Computed values

We ran r2SCAN+rVV10 with HSE06 band edges on SrZn2P2 (0001)/TiS2 (0001) and found that its valence-band offset (film minus the substrate) is 0.04 eV and its conduction-band offset (film minus the substrate) is 0.87 eV.
We ran r2SCAN+rVV10 on GaSb (110)/InGaAs2 (100) [zincblende (110)] (remark: not checked against measurements) and found that its valence-band offset (film minus the substrate) is 0.55 eV and its conduction-band offset (film minus the substrate) is 0.61 eV.
When MoO3 (100)/ZnSiAs2 (110) is calculated with r2SCAN+rVV10 with HSE06 band edges, the valence-band offset (film minus the substrate) is -3.07 eV and the conduction-band offset (film minus the substrate) is -1.56 eV.
We ran r2SCAN+rVV10 with HSE06 band edges on BaSrTi2O6 (110) [perovskite (100)]/BiI3 (01-12) and found that its valence-band offset (film minus the substrate) is -1.73 eV.
When La2O2Se (0001)/Bi2Se3 (0001) is calculated with r2SCAN+rVV10 with HSE06 band edges, the valence-band offset (film minus the substrate) is 0.89 eV.
When MgGeAs2 (110)/AgAlSe2 (110) is calculated with r2SCAN+rVV10 with dielectric-dependent hybrid r2SCAN band edges (remark: not checked against measurements), the valence-band offset (film minus the substrate) is 0.92 eV and the conduction-band offset (film minus the substrate) is -0.18 eV.
When InGaP2 (001) [zincblende (100)]/GaP (100), lattice match 2 is calculated with r2SCAN+rVV10 (remark: not checked against measurements), the valence-band offset (film minus the substrate) is 0.13 eV and the conduction-band offset (film minus the substrate) is -0.26 eV.
We ran r2SCAN+rVV10 with HSE06 band edges on CuInS2 (110)/CuGaSe2 (110) and found that its valence-band offset (film minus the substrate) is -0.26 eV.
When LiO (0001)/BeO (0001)A is calculated with r2SCAN+rVV10 with HSE06 band edges, the valence-band offset (film minus the substrate) is 1.90 eV and the conduction-band offset (film minus the substrate) is -3.33 eV.
We ran r2SCAN+rVV10 with HSE06 band edges on hexagonal CdSe (10-10)/MgV2O6 (10-1) and found that its valence-band offset (film minus the substrate) is 2.90 eV and its conduction-band offset (film minus the substrate) is 0.38 eV.
When InGaP2 (100) [zincblende (110)]/CaIn2P2 (10-10) is calculated with r2SCAN+rVV10 with HSE06 band edges, the valence-band offset (film minus the substrate) is -1.35 eV and the conduction-band offset (film minus the substrate) is -0.71 eV.
When LaYO3 (001)/cubic C (110) is calculated with r2SCAN+rVV10 with HSE06 band edges, the valence-band offset (film minus the substrate) is -2.04 eV and the conduction-band offset (film minus the substrate) is -0.990 eV.
When Nd2O2Se (01-11)/AlInN2 (100) [wurtzite (11-20)] is calculated with r2SCAN+rVV10 with HSE06 band edges (remark: 4f levels left out), the valence-band offset (film minus the substrate) is 0.43 eV and the conduction-band offset (film minus the substrate) is 0.90 eV.
We ran r2SCAN+rVV10 with HSE06 band edges on P4/nmm BiOF(001) on P4mm BaTiO3(100) and found that its valence-band offset (film minus the substrate) is -1.06 eV.
We ran r2SCAN+rVV10 with HSE06 band edges on ScTaO4 (010)/Rb2PtC2 (11-20) and found that its valence-band offset (film minus the substrate) is -3.57 eV and its conduction-band offset (film minus the substrate) is 0.73 eV.
We ran r2SCAN+rVV10 with HSE06 band edges on C2/m Ga2O3(100) on P31c Si3N4(10-10) and found that its valence-band offset (film minus the substrate) is -1.27 eV and its conduction-band offset (film minus the substrate) is -3.25 eV.
When MgSiAs2 (001)/GaAs (100), lattice match 2 is calculated with r2SCAN+rVV10 with dielectric-dependent hybrid r2SCAN band edges (remark: not checked against measurements), the valence-band offset (film minus the substrate) is -0.38 eV and the conduction-band offset (film minus the substrate) is 0.25 eV.
When HfSe3 (001)/Si (110), lattice match 3 is calculated with r2SCAN+rVV10 with HSE06 band edges, the valence-band offset (film minus the substrate) is -0.308 eV and the conduction-band offset (film minus the substrate) is -0.598 eV.
We ran r2SCAN+rVV10 with HSE06 band edges on AlGaAs2 (100) [zincblende (110)]/Cu2SnS3 (010) and found that its valence-band offset (film minus the substrate) is -0.07 eV and its conduction-band offset (film minus the substrate) is 1.08 eV.
When GaP (110)/ZnGeP2 (110) is calculated with r2SCAN+rVV10 with dielectric-dependent hybrid r2SCAN band edges (remark: not checked against measurements), the valence-band offset (film minus the substrate) is -0.15 eV and the conduction-band offset (film minus the substrate) is 0.28 eV.
We ran r2SCAN+rVV10 with HSE06 band edges on Sb2S3 (100)/K2PdCl6 (110) and found that its valence-band offset (film minus the substrate) is 1.73 eV and its conduction-band offset (film minus the substrate) is 1.38 eV.
We ran r2SCAN+rVV10 with HSE06 band edges on InGaN2 (100) [wurtzite (11-20)]/CuGaS2 (101) and found that its valence-band offset (film minus the substrate) is 0.129 eV and its conduction-band offset (film minus the substrate) is -0.460 eV.
We ran r2SCAN+rVV10 with HSE06 band edges on ThNiSn (110)/InGaP2 (112) [zincblende (110)] and found that its valence-band offset (film minus the substrate) is 0.61 eV and its conduction-band offset (film minus the substrate) is -0.93 eV.
When HfS2 (0001)/InSe (0001) [P63/mmc] is calculated with r2SCAN+rVV10 with HSE06 band edges, the valence-band offset (film minus the substrate) is -0.868 eV and the conduction-band offset (film minus the substrate) is -0.144 eV.
We ran r2SCAN+rVV10 with HSE06 band edges on BaCu2O2 (001)/SrHfO3 (010) and found that its valence-band offset (film minus the substrate) is 1.69 eV and its conduction-band offset (film minus the substrate) is -1.47 eV.
When BaAl2O4 (0001)/SrS2 (001) is calculated with r2SCAN+rVV10 with HSE06 band edges, the valence-band offset (film minus the substrate) is -2.04 eV and the conduction-band offset (film minus the substrate) is 1.22 eV.
When AgAlSe2 (101)/CdGeAs2 (101), lattice match 2 is calculated with r2SCAN+rVV10 (remark: this method missed its lab check), the valence-band offset (film minus the substrate) is -1.26 eV and the conduction-band offset (film minus the substrate) is 0.39 eV.
When SrCaSi (001)/AlP (100) is calculated with r2SCAN+rVV10 with HSE06 band edges, the valence-band offset (film minus the substrate) is 1.39 eV and the conduction-band offset (film minus the substrate) is -0.03 eV.
We ran r2SCAN+rVV10 with HSE06 band edges on CuInTe2 (001)/cubic CdSe (100), lattice match 2 (remark: not checked against measurements) and found that its valence-band offset (film minus the substrate) is 1.11 eV and its conduction-band offset (film minus the substrate) is 0.55 eV.
We ran r2SCAN+rVV10 with HSE06 band edges on CsBr (110)/BaCeO3 (001) and found that its valence-band offset (film minus the substrate) is -0.800 eV and its conduction-band offset (film minus the substrate) is 0.867 eV.
When Ag2BaGeS4 (110)/Zn2V2O7 (021) is calculated with r2SCAN+rVV10 with HSE06 band edges, the valence-band offset (film minus the substrate) is 2.86 eV and the conduction-band offset (film minus the substrate) is 1.03 eV.
We ran r2SCAN+rVV10 with HSE06 band edges on rhombohedral Al2O3 (0001)/WSe2 (0001) and found that its valence-band offset (film minus the substrate) is -2.68 eV and its conduction-band offset (film minus the substrate) is 4.11 eV.